PBEsol+DMFT run on Cu2RbCsF6 in I422, under 6 GPa finished: largest long-lived d-shell local moment in the paramagnetic state = 0.957 μB, largest equal-time local magnetic moment of any d shell = 0.981 μB
PBEsol+DMFT run on CuPd2Fe in I4/mmm finished: largest long-lived d-shell local moment in the paramagnetic state = 2.869 μB, largest equal-time local magnetic moment of any d shell = 2.985 μB
PBEsol+DMFT run on Ga2CoZr6 in P-62m finished: largest long-lived d-shell local moment in the paramagnetic state = 0.079 μB, largest equal-time local magnetic moment of any d shell = 1.444 μB
PBEsol+DMFT run on B2 AlCo in Pm-3m, +2.4% shear, axes [110] and [001] finished: largest long-lived d-shell local moment in the paramagnetic state = 0.145 μB, largest equal-time local magnetic moment of any d shell = 1.313 μB, mass enhancement m*/m = 1.379
PBEsol+DMFT run on Pd3MnLa2P4 in P-4m2 (remark: not the ground state) finished: largest long-lived d-shell local moment in the paramagnetic state = 3.280 μB, largest equal-time local magnetic moment of any d shell = 3.480 μB
PBEsol+DMFT run on TaMnFeSn in F-43m finished: largest long-lived d-shell local moment in the paramagnetic state = 0.163 μB, largest equal-time local magnetic moment of any d shell = 1.817 μB
PBEsol+DMFT run on TaFePb2O6 in P4/mmm, -3.6% biaxial (110) strain at constant perpendicular cell length (remark: not the ground state) finished: largest long-lived d-shell local moment in the paramagnetic state = 4.593 μB, largest equal-time local magnetic moment of any d shell = 4.631 μB
PBEsol+DMFT run on Zn2RuY3 in P4/mmm finished: largest long-lived d-shell local moment in the paramagnetic state = 0.060 μB, largest equal-time local magnetic moment of any d shell = 1.448 μB, mass enhancement m*/m = 1.024
PBEsol+DMFT run on Ir2MoMg in P4/mmm finished: largest long-lived d-shell local moment in the paramagnetic state = 0.097 μB, largest equal-time local magnetic moment of any d shell = 1.750 μB, mass enhancement m*/m = 1.044
PBEsol+DMFT run on Cu2Ag2Co in I4/mmm finished: largest long-lived d-shell local moment in the paramagnetic state = 1.360 μB, largest equal-time local magnetic moment of any d shell = 1.735 μB, mass enhancement m*/m = 4.982
PBEsol+DMFT run on NiMgP in P63/mmc, sulfur substitutional on phosphorus, 1/8 substitution finished: largest long-lived d-shell local moment in the paramagnetic state = 0.074 μB, largest equal-time local magnetic moment of any d shell = 0.942 μB
PBEsol+DMFT run on Li2MnZrSe4 in P2/m, neutral Mn vacancy, 32-atom cell (remark: not the ground state) finished: largest long-lived d-shell local moment in the paramagnetic state = 4.242 μB, largest equal-time local magnetic moment of any d shell = 4.318 μB
PBEsol+DMFT run on Au2Pd9Mn in P4/mmm finished: largest long-lived d-shell local moment in the paramagnetic state = 4.150 μB, largest equal-time local magnetic moment of any d shell = 4.227 μB
PBEsol+DMFT run on TiZrSi in P4/nmm finished: largest long-lived d-shell local moment in the paramagnetic state = 0.281 μB, largest equal-time local magnetic moment of any d shell = 1.656 μB, mass enhancement m*/m = 1.241
PBEsol+DMFT run on MoSnW2S8 in P3m1 finished: largest long-lived d-shell local moment in the paramagnetic state = 0.049 μB, largest equal-time local magnetic moment of any d shell = 1.739 μB
PBEsol+DMFT run on Ba2FeO3 in Immm finished: largest long-lived d-shell local moment in the paramagnetic state = 3.808 μB, largest equal-time local magnetic moment of any d shell = 3.854 μB
PBEsol+DMFT run on In2AlMnCa in P4/mmm (remark: not the ground state) finished: largest long-lived d-shell local moment in the paramagnetic state = 1.045 μB, largest equal-time local magnetic moment of any d shell = 2.208 μB, mass enhancement m*/m = 1.740
PBEsol+DMFT run on Ti2S in P63/mmc, lattice fixed to that of Zr2S finished: largest long-lived d-shell local moment in the paramagnetic state = 0.240 μB, largest equal-time local magnetic moment of any d shell = 1.672 μB, mass enhancement m*/m = 1.344
PBEsol+DMFT run on Pd9MnTa2 in P4/mmm finished: largest long-lived d-shell local moment in the paramagnetic state = 4.144 μB, largest equal-time local magnetic moment of any d shell = 4.205 μB
PBEsol+DMFT run on Cs4CrSe4 in I-42m, on the lattice of Cs4CrTe4 finished: largest long-lived d-shell local moment in the paramagnetic state = 2.236 μB, largest equal-time local magnetic moment of any d shell = 2.667 μB
PBEsol+DMFT run on FeSi2 in Fm-3m, (110) surface plane, 7.6 Å slab finished: largest long-lived d-shell local moment in the paramagnetic state = 0.292 μB, largest equal-time local magnetic moment of any d shell = 1.722 μB, mass enhancement m*/m = 1.331
PBEsol+DMFT run on VReFe4 in F-43m, -2% biaxial strain in the (001) plane finished: largest long-lived d-shell local moment in the paramagnetic state = 0.596 μB, largest equal-time local magnetic moment of any d shell = 1.886 μB, mass enhancement m*/m = 1.690
PBEsol+DMFT run on Zn3Fe4, (001) slab, around 10 Å thick, {100} surface in the parent cubic setting, substitutional Hg on the outermost Zn sites finished: largest long-lived d-shell local moment in the paramagnetic state = 1.659 μB, largest equal-time local magnetic moment of any d shell = 2.277 μB, mass enhancement m*/m = 3.652
PBEsol+DMFT run on MoRbSeO6 in P312, uniaxial [11-20] strain of +3% finished: largest long-lived d-shell local moment in the paramagnetic state = 0.198 μB, largest equal-time local magnetic moment of any d shell = 1.582 μB, mass enhancement m*/m = 1.210
PBEsol+DMFT run on IrPt2Fe in Pmmm (remark: not the ground state) finished: largest long-lived d-shell local moment in the paramagnetic state = 2.475 μB, largest equal-time local magnetic moment of any d shell = 2.757 μB
PBEsol+DMFT run on TaPd2 in I4/mmm, (001) surface, 4.2 Å film finished: largest long-lived d-shell local moment in the paramagnetic state = 0.023 μB, largest equal-time local magnetic moment of any d shell = 0.819 μB, mass enhancement m*/m = 1.022
PBEsol+DMFT run on Ni6Pd2Mn in C2/m finished: largest long-lived d-shell local moment in the paramagnetic state = 3.717 μB, largest equal-time local magnetic moment of any d shell = 3.846 μB
PBEsol+DMFT run on Co2S in Cmcm, under 2 GPa finished: largest long-lived d-shell local moment in the paramagnetic state = 0.311 μB, largest equal-time local magnetic moment of any d shell = 1.496 μB, mass enhancement m*/m = 1.628
PBEsol+DMFT run on L12 Fe3Ge finished: largest long-lived d-shell local moment in the paramagnetic state = 1.514 μB, largest equal-time local magnetic moment of any d shell = 2.178 μB
PBEsol+DMFT run on Ga2Co5Fe in I4/mmm, +2% axial strain along [100] at fixed cross-section finished: largest long-lived d-shell local moment in the paramagnetic state = 2.546 μB, largest equal-time local magnetic moment of any d shell = 2.771 μB
PBEsol+DMFT run on Al2Mn3PdZr2 in P3m1, +1.6% biaxial (10-10) strain at constant perpendicular cell length finished: largest long-lived d-shell local moment in the paramagnetic state = 2.988 μB, largest equal-time local magnetic moment of any d shell = 3.267 μB
PBEsol+DMFT run on LaFeIrGa2 in I-4m2 finished: largest long-lived d-shell local moment in the paramagnetic state = 2.084 μB, largest equal-time local magnetic moment of any d shell = 2.476 μB